Computed values

AuCuAgY3Te6 [Cm]; strained cells' stresses (r2SCAN); longitudinal modulus used as AMSET input: 58 GPa
Cu2Cd3P4O16 [P1]; strained cells' stresses (r2SCAN+U); longitudinal modulus used as AMSET input: 88 GPa
ZrSe2 [P-3m1], temperature: 600, bands: hse06, carriers: electrons, doping: 19; strained cells' stresses (r2SCAN+rVV10); longitudinal modulus used as AMSET input: 66 GPa